Computed values

Within PBEsol+DMFT, the Fe-Ir compound FeIr3 (space group P6_3/mmc, No. 194) (remark: not the ground state) is found to have an electronic heat capacity coefficient γ of 24.992 mJ/(mol K²). Ti4NiGaN2 (space group P-6m2) (-0.5% uniaxial strain along [1-100]) was studied in PBEsol+DMFT, where its electronic heat capacity coefficient γ equals 16.360 mJ/(mol K²). nickel tungsten selenide (NiWSe4) (space group P2/c, No. 13) (uniaxial strain ∥ [100]: -1.5%) was studied in PBEsol+DMFT, where its electronic heat capacity coefficient γ equals 12.156 mJ/(mol K²). the Co-Pd compound Co4Pd (space group R-3m, No. 166) was studied in PBEsol+DMFT, where its electronic heat capacity coefficient γ equals 76.50 mJ/(mol K²). ruthenium silver oxide (RuAgO3) (space group Pmmm, No. 47) was studied in PBEsol+DMFT, where its electronic heat capacity coefficient γ equals 11.270 mJ/(mol K²). Within PBEsol+DMFT, the Sc-Ti-Cu compound Sc2TiCu3 (space group Cmmm, No. 65) (lattice parameters set to Sc2TiPd3 values) is found to have an electronic heat capacity coefficient γ of 25.128 mJ/(mol K²). BC2V6 (space group R-3) (-1% biaxial strain in the (0001) plane) was studied in PBEsol+DMFT, where its electronic heat capacity coefficient γ equals 22.608 mJ/(mol K²). strontium palladium phosphide (SrPdP) (space group I4_1md, No. 109) (uniaxial strain ∥ [100]: -0.5%) was studied in PBEsol+DMFT, where its electronic heat capacity coefficient γ equals 2.910 mJ/(mol K²). Within PBEsol+DMFT, Ta3TiCN3 (space group P4mm) is found to have an electronic heat capacity coefficient γ of 7.352 mJ/(mol K²). Within PBEsol+DMFT, TaNb2N3 (space group Cm) is found to have an electronic heat capacity coefficient γ of 0.540 mJ/(mol K²). Within PBEsol+DMFT, the Sr-Ir-Ni compound Sr2IrNi2 (space group Immm, No. 71) is found to have an electronic heat capacity coefficient γ of 14.055 mJ/(mol K²). Within PBEsol+DMFT, CdTiAl2 (space group P4/mmm) is found to have an electronic heat capacity coefficient γ of 3.764 mJ/(mol K²). Within PBEsol+DMFT, Nb2Si3C5 (space group I-4m2, No. 119) (biaxially strained by -3.6% in the (001) plane) is found to have an electronic heat capacity coefficient γ of 6.59 mJ/(mol K²). ZrRhCuSi2 (space group F222) was studied in PBEsol+DMFT, where its electronic heat capacity coefficient γ equals 6.295 mJ/(mol K²). Within PBEsol+DMFT, CaCoSb2 (space group P4/nmm) is found to have an electronic heat capacity coefficient γ of 12.908 mJ/(mol K²). Within PBEsol+DMFT, L21 AlCo2Ti is found to have an electronic heat capacity coefficient γ of 17.576 mJ/(mol K²). Within PBEsol+DMFT, the Cr-Ni compound Cr3Ni (space group Pm-3n, No. 223) is found to have an electronic heat capacity coefficient γ of 18.604 mJ/(mol K²). SrRuZn (space group P-6m2) was studied in PBEsol+DMFT, where its electronic heat capacity coefficient γ equals 9.183 mJ/(mol K²). lutetium copper cobalt phosphide (LuCuCoP2) (space group I-4m2, No. 119) (lattice parameters set to LaCuCoP2 values) was studied in PBEsol+DMFT, where its electronic heat capacity coefficient γ equals 5.700 mJ/(mol K²). the Nb-Pt compound NbPt3 (space group P2_1/m, No. 11) (biaxially strained by -3.6% in the (010) plane) was studied in PBEsol+DMFT, where its electronic heat capacity coefficient γ equals 4.536 mJ/(mol K²). A (100)-oriented surface of Ti-Rh-Cu compound TiRhCu2 (space group I4/mmm, No. 139) (7.1 Å thick film) was studied in PBEsol+DMFT, where its electronic heat capacity coefficient γ equals 8.032 mJ/(mol K²). scandium cobalt germanide (Sc5Co4Ge) (space group P4/mmm, No. 123) was studied in PBEsol+DMFT, where its electronic heat capacity coefficient γ equals 26.92 mJ/(mol K²). Within PBEsol+DMFT, hafnium zirconium vanadium telluride (HfZrVTe6) (space group Cm, No. 8) is found to have an electronic heat capacity coefficient γ of 55.431 mJ/(mol K²). Within PBEsol+DMFT, Al3NiPt2Zr2Hf (space group Amm2, No. 38) is found to have an electronic heat capacity coefficient γ of 5.220 mJ/(mol K²). Within PBEsol+DMFT, the Ti-In compound Ti3In (space group Pm-3n, No. 223) is found to have an electronic heat capacity coefficient γ of 15.680 mJ/(mol K²). the Ta-Ni compound TaNi5 (space group P-62m, No. 189) (uniaxial strain ∥ [0001]: -4.5%) was studied in PBEsol+DMFT, where its electronic heat capacity coefficient γ equals 12.312 mJ/(mol K²). NbTe3 (space group P21/m) was studied in PBEsol+DMFT, where its electronic heat capacity coefficient γ equals 4.004 mJ/(mol K²). the Nb-Al-W compound NbAl2W12 (space group I4/m, No. 87) was studied in PBEsol+DMFT, where its electronic heat capacity coefficient γ equals 17.87 mJ/(mol K²). Within PBEsol+DMFT, Pt2NbTaS6Se2 (space group Cm, No. 8) is found to have an electronic heat capacity coefficient γ of 14.78 mJ/(mol K²). Within PBEsol+DMFT, L10 CoPt (space group P4/mmm) is found to have an electronic heat capacity coefficient γ of 43.40 mJ/(mol K²). Within PBEsol+DMFT, CaPb2Nb3O9 (space group P-3m1) is found to have an electronic heat capacity coefficient γ of 12.15 mJ/(mol K²). Within PBEsol+DMFT, MgTaCo4Ga2 (space group P4/mmm) (+1.5% uniaxial strain along [110]) is found to have an electronic heat capacity coefficient γ of 29.768 mJ/(mol K²).